DFT results

Within r²SCAN, Sr6Au5Sb (space group Immm) is found to have an unscreened plasma energy of the conduction electrons of 3.33 eV, a minimum unscreened ħω_p over polarizations of 2.78 eV, a lowest plasmon frequency of 9.58 eV, a −ε1/ε2 at 633 nm of 0.21, a solar energy absorption of an opaque layer of 47 % and a visible light transmittance of a 10 nm film of 43 %.

LaY2Mg3RhIr2 (space group Amm2) was studied in r²SCAN, where its unscreened plasma energy of the conduction electrons equals 3.10 eV, its minimum unscreened ħω_p over polarizations equals 2.88 eV, its lowest plasmon frequency equals 11.93 eV, its solar energy absorption of an opaque layer equals 40 %, its visible light transmittance of a 10 nm film equals 22 % and its hyperbolic bandwidth equals 0.00 eV.

TaCuGa (space group Amm2) was studied in r²SCAN, where its unscreened plasma energy of the conduction electrons equals 2.58 eV, its minimum unscreened ħω_p over polarizations equals 2.06 eV, its lowest plasmon frequency equals 17.87 eV, its −ε1/ε2 at 633 nm equals 0.14, its solar energy absorption of an opaque layer equals 42 % and its visible light transmittance of a 10 nm film equals 25 %.

NiAu2Bi4 (space group R-3m) was studied in r²SCAN+rVV10, where its unscreened plasma energy of the conduction electrons equals 6.02 eV, its lowest plasmon frequency equals 12.97 eV, its −ε1/ε2 at 633 nm equals 0.61, its solar energy absorption of an opaque layer equals 26 %, its visible light transmittance of a 10 nm film equals 17 % and its hyperbolic bandwidth equals 0.00 eV.

Zr6Rh5Au (space group Immm) was studied in r²SCAN, where its unscreened plasma energy of the conduction electrons equals 4.74 eV, its minimum unscreened ħω_p over polarizations equals 4.16 eV, its lowest plasmon frequency equals 11.71 eV, its −ε1/ε2 at 633 nm equals 0.64, its solar energy absorption of an opaque layer equals 37 % and its visible light transmittance of a 10 nm film equals 46 %.

Nb3BP (space group Cmcm) was studied in r²SCAN, where its unscreened plasma energy of the conduction electrons equals 4.10 eV, its minimum unscreened ħω_p over polarizations equals 3.87 eV, its lowest plasmon frequency equals 20.96 eV, its solar energy absorption of an opaque layer equals 43 %, its visible light transmittance of a 10 nm film equals 21 % and its hyperbolic bandwidth equals 0.00 eV.

Within r²SCAN, Ca2Pd4GaGe3 (space group P-4m2) is found to have an unscreened plasma energy of the conduction electrons of 5.17 eV, a minimum unscreened ħω_p over polarizations of 4.14 eV, a lowest plasmon frequency of 13.08 eV, a −ε1/ε2 at 633 nm of 1.2, a solar energy absorption of an opaque layer of 30 % and a visible light transmittance of a 10 nm film of 40 %.

Within r²SCAN, NbRhIrZn (space group I-4m2) is found to have an unscreened plasma energy of the conduction electrons of 5.14 eV, a minimum unscreened ħω_p over polarizations of 3.06 eV, a lowest plasmon frequency of 14.19 eV, a solar energy absorption of an opaque layer of 43 %, a visible light transmittance of a 10 nm film of 15 % and a hyperbolic bandwidth of 0.70 eV.

Sc3Ni2Al4 (space group P-6) was studied in r²SCAN, where its unscreened plasma energy of the conduction electrons equals 3.19 eV, its minimum unscreened ħω_p over polarizations equals 1.40 eV, its lowest plasmon frequency equals 15.26 eV, its −ε1/ε2 at 633 nm equals 0.07, its solar energy absorption of an opaque layer equals 41 % and its visible light transmittance of a 10 nm film equals 21 %.

Within r²SCAN+rVV10, EuAuSb (space group P63/mmc) is found to have an unscreened plasma energy of the conduction electrons of 1.58 eV, a minimum unscreened ħω_p over polarizations of 0.71 eV, a lowest plasmon frequency of 12.22 eV, a solar energy absorption of an opaque layer of 55 %, a visible light transmittance of a 10 nm film of 20 % and a hyperbolic bandwidth of 0.00 eV.

Within r²SCAN, LaCoRh2B (space group P4/mmm) is found to have an unscreened plasma energy of the conduction electrons of 3.50 eV, a minimum unscreened ħω_p over polarizations of 3.40 eV, a lowest plasmon frequency of 13.49 eV, a solar energy absorption of an opaque layer of 49 %, a visible light transmittance of a 10 nm film of 18 % and a hyperbolic bandwidth of 0.00 eV.

Within r²SCAN, YWMnSi2 (space group I-4m2) is found to have an unscreened plasma energy of the conduction electrons of 2.70 eV, a minimum unscreened ħω_p over polarizations of 2.13 eV, a lowest plasmon frequency of 18.39 eV, a solar energy absorption of an opaque layer of 49 %, a visible light transmittance of a 10 nm film of 25 % and a hyperbolic bandwidth of 0.00 eV.

Mg2RhAg (space group Fm-3m) was studied in r²SCAN, where its unscreened plasma energy of the conduction electrons equals 6.70 eV, its lowest plasmon frequency equals 10.97 eV, its −ε1/ε2 at 633 nm equals 0.95, its solar energy absorption of an opaque layer equals 30 %, its visible light transmittance of a 10 nm film equals 41 % and its absorptive part ε2 of the interband dielectric function averaged from 800 to 2500 nm equals 20.

Within r²SCAN, LaNi2GaSi (space group P4/nmm) is found to have an unscreened plasma energy of the conduction electrons of 4.44 eV, a minimum unscreened ħω_p over polarizations of 3.29 eV, a lowest plasmon frequency of 14.41 eV, a −ε1/ε2 at 633 nm of 0.25, a solar energy absorption of an opaque layer of 40 % and a visible light transmittance of a 10 nm film of 33 %.

PtCu4Si (space group C2/m) was studied in r²SCAN, where its unscreened plasma energy of the conduction electrons equals 6.30 eV, its minimum unscreened ħω_p over polarizations equals 5.55 eV, its lowest plasmon frequency equals 17.45 eV, its −ε1/ε2 at 633 nm equals 0.82, its solar energy absorption of an opaque layer equals 31 % and its visible light transmittance of a 10 nm film equals 36 %.

Sc2ZrRu5B2 (space group P4/mbm) was studied in r²SCAN, where its unscreened plasma energy of the conduction electrons equals 3.62 eV, its minimum unscreened ħω_p over polarizations equals 2.57 eV, its lowest plasmon frequency equals 13.61 eV, its solar energy absorption of an opaque layer equals 42 %, its visible light transmittance of a 10 nm film equals 27 % and its hyperbolic bandwidth equals 0.00 eV.